Computed values

* monoclinic BiVO4(110) on 2H-AgAlO2(11-20): r²SCAN+rVV10 with HSE06 band edges valence offset (film less substrate) -0.602 eV, conduction offset (film less substrate) -0.340 eV
* tetragonal Pd5Pt4Ga4 (I4/m, #87): r2SCAN meta-GGA interband ε2 (3 eV) 11, interband ε2 (5 eV) 6.5
* Cs2NiAuO4 (Fdd2): r²SCAN+U+rVV10 magnetic moment 0.0 μB per atom
* tetragonal Y12ScIn3 (P4/mmm, #123): r2SCAN meta-GGA plasma frequency 1.82 eV, rms Fermi velocity 2.20 ×10⁵ m/s, resistivity times mean free path 36.3 ×10⁻¹⁶ Ω m², lowest plasma frequency 1.44 eV, highest plasma frequency 1.98 eV, resistivity times mean free path along best axis 30.1 ×10⁻¹⁶ Ω m²
* Nb(110)/ThO2(111) (fluorite structure) interface: r²SCAN+rVV10 spacing 1.58 Å
* cubic FrAlO2 (Fd-3m, #227): r2SCAN meta-GGA nearest neighbours (Al–O) 1.77 Å, nearest neighbours (Fr–O) 3.40 Å
* Fe3Ir (R-3m): r2SCAN meta-GGA field gradient Vzz (Fe) 2.09 ×10²¹ V/m²
* hexagonal PrCuPb (P6_3/mmc, #194): r²SCAN + spin-orbit coupling (remark: The undoped crystal's own electrons and holes change the coefficient by 10 μV/K or more up to 10²¹ per cm³ at 300 K, up to 10²¹ at 600 K and up to 10²¹ at 900 K, and the second set's often at heavier doping and lower temperature too. Those values, of which some even have their sign reversed, hang on the overlap, and on giving electrons and holes the same relaxation time. r2SCAN can close a real gap. In the DFT code and without spin-orbit coupling, HSE06 gives these bands no gap) undoped conductivity over relaxation time (a, 300 K) 150 ×10¹⁸ per Ω m s, undoped conductivity over relaxation time (a, 600 K) 150 ×10¹⁸ per Ω m s, undoped conductivity over relaxation time (a, 900 K) 150 ×10¹⁸ per Ω m s, undoped conductivity over relaxation time (c, 300 K) 58 ×10¹⁸ per Ω m s, undoped conductivity over relaxation time (c, 600 K) 60 ×10¹⁸ per Ω m s, undoped conductivity over relaxation time (c, 900 K) 66 ×10¹⁸ per Ω m s
* wurtzite BeO (P6_3mc, #186): r2SCAN meta-GGA electronic permittivity 2.95, ionic permittivity 4.00, refractive index 1.72, birefringence 0.016, reflectance below the gap 0.070, electronic polarisability 1.29 Å³ per formula unit; vs measured: electronic permittivity 3 (optical dielectric constant), refractive index 1.719 (bromellite (wurtzite type), at 589 nm), size of the birefringence 0.015 (bromellite, at 589 nm)
* Sc2IrO6 (P-31m): r²SCANh theoretical least direct gap 1.03 eV, density 6.29 g/cm³, energy above competing phases 173 meV/atom
* SiB6 (Pm-3m): revTPSS (remark: from a calculation that gave no moduli) elastic constant C11 413 GPa, elastic constant C12 23.9 GPa, elastic constant C13 23.9 GPa, elastic constant C33 413 GPa, elastic constant C44 -11.6 GPa, elastic constant C66 -11.6 GPa
* Si0.4375Ge0.5625/Si0.71875Ge0.28125 on Si0.71875Ge0.28125(001): HSE06 + spin-orbit coupling electron barrier from the first layer into the second -0.147 eV, hole barrier from the first layer into the second 0.290 eV, theoretical first layer's gap 0.868 eV, theoretical second layer's gap 1.01 eV
* monoclinic Ag2HgSiSe2S2 (C2, #5): r2SCAN meta-GGA largest longitudinal e 0.51 C/m², largest longitudinal d 18.6 pC/N, largest shear d 37.3 pC/N, largest longitudinal g 125 mV m/N, largest thickness coupling k2 2.9 %, largest shear thickness coupling k2 16.0 %
* K2CdZn2S4 (C2/m): r2SCAN meta-GGA electrons per atom (filled shells, K 3p) 6.0, band centre from the valence band top (filled shells, K 3p) -13.66 eV, electrons per atom (filled shells, Cd 4d) 10, band centre from the valence band top (filled shells, Cd 4d) -7.92 eV, electrons per atom (filled shells, Zn 3d) 10, band centre from the valence band top (filled shells, Zn 3d) -6.44 eV
* cubic LiYNiSi (F-43m, #216): AM05 lowest optical phonon at the zone centre (negative if imaginary) 185.7 cm⁻¹
* trigonal LaBiSnO6 (P-31c, #163): HSE06 hybrid DFT theoretical band gap 3.6 eV
* orthorhombic Fe3PtPdNi7 (Pmmm, #47), shear strain of +1.8% between the [010] and [001] directions: BEEF-vdW magnetic moment 1.1 μB per atom
* orthorhombic BaCaF5 (Pmmm, #47): r2SCAN meta-GGA resistivity times mean free path along worst axis 202 ×10⁻¹⁶ Ω m², spin polarisation of current -100 %
* tetragonal Cu2HgO4 (I4_1/a, #88), H_i center, μi fixed by the host's decomposition phases: r²SCAN with HSE06 band edges (remark: further charges may be stable) formation energy with Fermi level in mid gap 0.54 eV
* tetragonal V4Mo3Al (P4/mmm, #123): r2SCAN meta-GGA bulk modulus 213 GPa
* LiYSiO4 (Pnma): r2SCAN meta-GGA electron mass (along a) 0.59 m_e, electron mass (along b) 0.62 m_e, electron mass (along c) 0.63 m_e
* Cs3Rb3ZnCoO5 (Cm): r²SCAN+U shifted to the HSE06 gap theoretical onset above band gap 0.46 eV, onset of direct absorption at 10 per μm 3.91 eV, direct absorption at 589 nm 0.00 per μm, efficiency of an ideal solar cell 0.5 μm thick by direct absorption 4.3 %
* monoclinic Ti5Nb2Mo5 (C2/m, #12): r2SCAN meta-GGA mean Bader basin volume (Ti) 11.2 Å³, mean Bader basin volume (Nb) 17.1 Å³, mean Bader basin volume (Mo) 21.0 Å³
* triclinic C13H12Cl2O6Zn (P-1, #2): r²SCAN+rVV10 mean Bader basin volume (Zn) 10.3 Å³, mean Bader basin volume (H) 6.2 Å³, mean Bader basin volume (C) 9.1 Å³, mean Bader basin volume (O) 14.8 Å³, mean Bader basin volume (Cl) 31.3 Å³